Al11O15N in #1
functional: r²SCAN
bulk modulus B: 220 GPa

Sr2AgAuBi2 in P-6m2
functional: r²SCAN+rVV10
DOS at the Fermi level: 0.037 per eV per atom

UCo2 intermetallic in #227
functional: PBEsol
DOS near E_F (about ±0.2 eV): 1.508 states/eV per atom
spin polarisation near the Fermi level: 24.76 %
largest on-site spin moment: 0.764 μB

vanadium selenide (V3Se2) in #139
functional: r²SCAN+rVV10
lowest zone-centre optic mode frequency (negative when imaginary): 62.78 cm-1

cerium copper silicide (CeCu2Si2) in #139
functional: r²SCAN
bare conduction-electron plasma energy E_p: 2.65 eV
unscreened plasma energy (minimum over polarisation directions): 2.38 eV
lowest volume plasmon energy E_p: 15.52 eV
solar absorptance α_s (opaque): 46 %
luminous transmittance of a 10 nm thick film: 24 %
hyperbolic window width: 0.00 eV

YZn11Si in C2/m
functional: r²SCAN
Y-site V_zz: 2.53 ×10²¹ V/m²
asymmetry parameter η of the Y EFG tensor: 0.33
Si-site V_zz: -1.09 ×10²¹ V/m²
asymmetry parameter η of the Si EFG tensor: 0.72

Ag3GeO4 in P-1
functional: r²SCAN
crystallographic density D_x: 6.29 g/cm3
formation energy with respect to competing phases: 59 meV per atom
cohesive energy: 3.71 eV per atom

Ca3C3Br2 in #63
functional: r²SCAN
average volume per atom: 19.9 Å³ per atom